{"compound": "Ge3SiO8", "space_group": "Cmmm", "method": "rigid-ion Morse (force field)", "volume of the conventional unit cell [Å³]": 219.3, "number of formula units Z": 2}
{"compound": "cubic RhScZn₂", "space_group": "Fm3̄m", "method": "DFT-PBE", "volume of the conventional unit cell [Å³]": 248.5, "number of atoms in the cell": 16, "volume per atom [Å³]": 15.53}
{"compound": "rhombohedral LaS₂Sc", "space_group": "R3m", "method": "PET-OMat-S (machine-learned potential)", "volume of the conventional unit cell (hexagonal axes, 12 atoms) [Å³]": 259.8}
{"compound": "tetragonal Al₂Ir₃V", "space_group": "P4/mmm", "method": "r²SCAN+D3(BJ)-ATM", "volume of the conventional unit cell [Å³]": 80.58, "number of atoms in the cell": 6}
{"compound": "monoclinic BiK₂S₄Y", "space_group": "P2/m", "method": "DFT-PBEsol", "volume of the conventional unit cell [Å³]": 206.6, "number of formula units Z": 1, "volume per atom [Å³]": 25.82}
{"compound": "rutile tungsten(IV) oxide", "space_group": "P4₂/mnm", "method": "DFT-PBE", "volume of the conventional unit cell (6 atoms) [Å³]": 67.87}
{"compound": "tetragonal CoMnSn₄", "space_group": "P4/nbm", "method": "DFT-r2SCAN", "volume of the conventional unit cell (Z = 2) [Å³]": 240.1}
{"compound": "triclinic Ba₇BiO₃₂Sr₈", "space_group": "P1", "method": "DFT-r2SCAN", "volume of the conventional unit cell (48 atoms) [Å³]": 755.5, "volume per atom [Å³]": 15.74}
{"compound": "monoclinic KNbNd₂O₆", "space_group": "C2/m", "method": "DFT-HSE06", "volume of the conventional unit cell [Å³]": 605.2, "number of atoms in the cell": 40}
{"compound": "monoclinic AuH₄Rb₅", "space_group": "C2/m", "method": "r²SCAN+rVV10", "volume of the conventional unit cell (Z = 2) [Å³]": 586.0}
{"compound": "trigonal I₆InPbSc", "space_group": "P312", "method": "WC", "volume of the conventional unit cell (9 atoms) [Å³]": 365.3, "volume per atom [Å³]": 40.59}
{"compound": "orthorhombic copper germanium selenide", "space_group": "Imm2", "method": "DFT-PBE", "volume of the conventional unit cell (12 atoms) [Å³]": 268.3}
{"compound": "hexagonal Al₉Co₂Sr", "space_group": "P6/mmm", "method": "DFT-r2SCAN", "volume of the conventional unit cell [Å³]": 207.6, "number of atoms in the cell": 12}
{"compound": "rhombohedral Cu₃Na₃P₂", "space_group": "R3̄m", "method": "DFT-r2SCAN", "volume of the conventional unit cell (hexagonal axes, 24 atoms) [Å³]": 438.7}
{"compound": "SnGe", "space_group": "F-43m", "method": "optB88-vdW", "volume of the conventional unit cell [Å³]": 238.6, "number of atoms in the cell": 8}
{"compound": "monoclinic Ba₃O₈Sr₃Ti", "space_group": "C2/m", "method": "DFT-HSE06", "volume of the conventional unit cell [Å³]": 552.8, "number of formula units Z": 2, "volume per atom [Å³]": 18.43}
{"compound": "β-disodium disulfide", "method": "LAK", "volume of the conventional unit cell (8 atoms) [Å³]": 172.9}
{"compound": "Bi3O4I", "space_group": "P4/mmm", "method": "MACE-MPA-0 (machine-learned potential)", "volume of the conventional unit cell (8 atoms) [Å³]": 160.1}
{"compound": "PdTeSe", "space_group": "P3m1", "method": "DFT (LDA)", "volume of the conventional unit cell (3 atoms) [Å³]": 62.98, "volume per atom [Å³]": 20.99}
{"compound": "YRu", "space_group": "R-3m", "method": "DFT-HSE06", "volume of the conventional unit cell (hexagonal axes) [Å³]": 121.0, "number of atoms in the cell": 6}
{"compound": "trigonal MoN₂V", "space_group": "P3̄m1", "method": "DFT-PBEsol", "volume of the conventional unit cell (4 atoms) [Å³]": 36.54, "volume per atom [Å³]": 9.135}
{"compound": "cubic BiP₇", "space_group": "P2₁3", "method": "DFT-r2SCAN", "volume of the conventional unit cell [Å³]": 933.8, "number of formula units Z": 4}
{"compound": "triclinic Ag₂Al₂S₂SeTe", "space_group": "P1", "method": "DFT-HSE06", "volume of the conventional unit cell [Å³]": 194.6, "number of formula units Z": 1}
{"compound": "trigonal Al₂BInP₄", "space_group": "P3m1", "method": "DFT-r2SCAN", "volume of the conventional unit cell [Å³]": 156.4, "number of atoms in the cell": 8}